DFT results

According to HSE06, BiCdK2SbSr [#26] has a computed smallest direct gap of 0.51 eV, a computed band gap in the presence of spin-orbit coupling of 0.16 eV and a computed minimum direct band gap with spin-orbit coupling of 0.16 eV.
According to MS-B86bl, scandium nickel cobalt germanide (ScNiCoGe) [#216] (at 15 GPa) has a mean atomic volume of 12 Å³ per atom.